First-principles data

Crystal, Space group, Theory, Remark, Result, expt.
AlNbO₄, "C2/m, No. 12", DFT-HSE06, -, calculated minimum direct band gap 4.70 eV; calculated fundamental gap including spin–orbit effects 4.50 eV, -
LiAcO₂, "Cmcm, No. 63", DFT-HSE06, -, calculated minimum direct band gap 4.19 eV; calculated fundamental gap including spin–orbit effects 3.91 eV; calculated smallest direct gap including spin–orbit coupling (SOC) 4.16 eV, -
Tb₂O₃, "Ia-3, No. 206", DFT-HSE06, 4f levels left out, calculated minimum direct band gap 5.46 eV, band gap 3.7 eV
HgInGaTe₄, "I-4, No. 82", DFT-HSE06, -, calculated minimum direct band gap 1.42 eV; calculated fundamental gap including spin–orbit effects 1.11 eV; calculated smallest direct gap including spin–orbit coupling (SOC) 1.11 eV, -
PaPuN₂Se, "I4mm, No. 107", DFT-HSE06, -, calculated minimum direct band gap 1.73 eV, -
ScInS₃, "P3m1, No. 156", DFT-HSE06, -, calculated minimum direct band gap 2.38 eV; calculated fundamental gap including spin–orbit effects 2.35 eV, -
Al₁₀Si₂O₁₉, "Cmc2₁, No. 36", DFT-r2SCAN, -, calculated minimum direct band gap 4.25 eV, -
AuTiS₂, "P6₃/mmc, No. 194", DFT-r2SCAN, -, calculated minimum direct band gap 0.63 eV; calculated fundamental gap including spin–orbit effects 0.17 eV, -
K₂Hf₃OF₁₂, "R-3m, No. 166", DFT-HSE06, -, calculated minimum direct band gap 8.53 eV; calculated fundamental gap including spin–orbit effects 8.49 eV; calculated smallest direct gap including spin–orbit coupling (SOC) 8.49 eV, -
CrRh₃O₆, "P2₁/c, No. 14", r2SCAN+U, -, calculated minimum direct band gap 1.00 eV, -
β-K3AlF6, I4/m, r2SCAN0, -, calculated minimum direct band gap 10.25 eV, -
Fr₂Np₂O₇, "C2/m, No. 12", DFT-HSE06, -, calculated minimum direct band gap 3.14 eV, -
Rb3CuSi4, Pmmn, DFT-HSE06, -, calculated minimum direct band gap 1.76 eV; calculated fundamental gap including spin–orbit effects 1.61 eV, -
Sr₂Pb₇O₁₆, "R-3, No. 148", DFT-HSE06, -, calculated minimum direct band gap 0.95 eV; calculated fundamental gap including spin–orbit effects 0.77 eV; calculated smallest direct gap including spin–orbit coupling (SOC) 0.96 eV, -
Ba6Nb2O11, P1, DFT-HSE06, -, calculated minimum direct band gap 4.94 eV; calculated fundamental gap including spin–orbit effects 4.91 eV, -
K₂Cu₃Ge₅O₁₄, "P-1, No. 2", DFT-HSE06, -, calculated minimum direct band gap 3.75 eV, -
Cr₃Ti₃Nb₂O₁₆, "P1, No. 1", DFT-HSE06, -, calculated minimum direct band gap 1.95 eV, -
Rb₂Li₂PaS₄, "C2/m, No. 12", DFT-HSE06, -, calculated minimum direct band gap 2.16 eV, -
Rb2KCrF6, I4/m, DFT-HSE06, -, calculated minimum direct band gap 5.84 eV, -
C₂H₁₀F₇N₂Ta, "C2/c, No. 15", DFT-HSE06, -, calculated minimum direct band gap 7.69 eV; calculated fundamental gap including spin–orbit effects 7.54 eV; calculated smallest direct gap including spin–orbit coupling (SOC) 7.58 eV, -
CsDyZnSe₃, "Cmcm, No. 63", DFT-HSE06, 4f levels left out, calculated minimum direct band gap 3.09 eV, -
ordered Ta₀.₅Nb₁.₅S₃, "P6₃22, No. 182", DFT-HSE06, -, calculated minimum direct band gap 0.99 eV, -
Cs₂ReOCl₅, "I4mm, No. 107", DFT-HSE06, -, calculated minimum direct band gap 2.15 eV; calculated fundamental gap including spin–orbit effects 2.19 eV; calculated smallest direct gap including spin–orbit coupling (SOC) 2.19 eV, -
NaAgPb₂Cl₆, "R3, No. 146", DFT-HSE06, -, calculated minimum direct band gap 4.71 eV; calculated fundamental gap including spin–orbit effects 3.70 eV; calculated smallest direct gap including spin–orbit coupling (SOC) 3.70 eV, -
Li₂PdF₆, "P4₂/mnm, No. 136", DFT-HSE06, -, calculated minimum direct band gap 4.28 eV; calculated fundamental gap including spin–orbit effects 4.27 eV, -
KNaBi2Cl8, P2/m, r2SCAN+rVV10, -, calculated minimum direct band gap 2.84 eV; calculated fundamental gap including spin–orbit effects 2.27 eV, -
Cs2K2TeO5, P42/mnm, DFT-HSE06, -, calculated minimum direct band gap 3.98 eV, -
GaCrGeS5, P1, r2SCAN+rVV10, -, calculated minimum direct band gap 1.33 eV, -
BaC₂O₂N₂, "R-3c, No. 167", DFT-HSE06, -, calculated minimum direct band gap 6.04 eV; calculated fundamental gap including spin–orbit effects 6.00 eV, -
CsCo₂InCl₈, "R-3, No. 148", r2SCAN+U+rVV10, -, calculated minimum direct band gap 2.88 eV, -
Bi₁₇Sc₆GaO₃₆, "P1, No. 1", r2SCANh, -, calculated minimum direct band gap 3.41 eV; calculated fundamental gap including spin–orbit effects 3.06 eV; crystal density 7.90 g/cm^3; decomposition energy (negative if stable) 76 meV/atom, -
Pb₆WO₆(BO₃)₂, "Cmcm, No. 63", DFT-HSE06, -, calculated minimum direct band gap 3.23 eV; calculated fundamental gap including spin–orbit effects 3.09 eV; calculated smallest direct gap including spin–orbit coupling (SOC) 3.09 eV, -